DFT results

When Li4NBr (space group R-3m) is calculated with r²SCAN, the electron mass (in the ab plane) is 0.49 m_e and the electron mass (along c) is 0.33 m_e.
When KNd(SO4)2 (space group P-1) is calculated with r²SCAN, the electron mass (at 3° from [10−1]) is 2.0 m_e and the electron mass (at 23° from [101]) is 16 m_e.
When RbBiO2 (space group C2/c) is calculated with r²SCAN, the electron mass (along b) is 0.59 m_e, the electron mass (at 7° from a) is 0.62 m_e and the electron mass (at 7° from the normal to the ab plane) is 2.0 m_e.
When V2O3F (space group Imma) is calculated with r2SCAN+U, the electron mass (along c) is 0.91 m_e, the electron mass (along a) is 1.3 m_e and the electron mass (along b) is 2.9 m_e.
When Cu2(HF)2(HF2)F2 (space group C2/c) is calculated with r²SCAN, the electron mass (along b) is 28 m_e and the electron mass (at 6° from c) is 38 m_e.
When nickel sulphate (space group Cmcm) is calculated with r2SCAN+U, the electron mass (along a) is 2.1 m_e and the electron mass (along c) is 16 m_e.
We ran r2SCAN+U+rVV10 on Na2MnSnCl6 (space group R3) and found that its electron mass (in the ab plane) is 3.2 m_e and its electron mass (along c) is 2.5 m_e.
We ran r²SCAN on K2AgNbO4 (space group I-4) and found that its electron mass (in the ab plane) is 0.78 m_e and its electron mass (along c) is 0.87 m_e.
When TlSbH2F8 (space group C2/m) is calculated with r2SCAN+rVV10, the electron mass (at 9° from c) is 0.80 m_e, the electron mass (along b) is 0.96 m_e and the electron mass (at 9° from the normal to the bc plane) is 1.1 m_e.
When NaNdTiO4 (space group P4/nmm) is calculated with r²SCAN, the electron mass (in the ab plane) is 0.61 m_e.
We ran r2SCAN+rVV10 on CsGdSeS (space group P-6m2) and found that its electron mass (in the ab plane) is 0.54 m_e and its electron mass (along c) is 0.64 m_e.
When ScUBr6 (space group C2/m) is calculated with r2SCAN+rVV10, the electron mass (at 2° from [101]) is 0.97 m_e, the electron mass (along b) is 2.9 m_e and the electron mass (at 2° from [10−1]) is 11 m_e.
When SrYAuSe2S (space group Cmcm) is calculated with r²SCAN, the electron mass (along a) is 0.33 m_e, the electron mass (along b) is 0.35 m_e and the electron mass (along c) is 0.42 m_e.
When CsZnPuCl6 (space group P312) is calculated with r2SCAN+rVV10, the electron mass (in the ab plane) is 45 m_e.
We ran r²SCAN on CeAg2ZnF8 (space group P-1) and found that its electron mass (along a) is 5.6 m_e.
When SiAsSe3 (space group R-3) is calculated with r2SCAN+rVV10, the electron mass (in the ab plane) is 0.54 m_e and the electron mass (along c) is 0.59 m_e.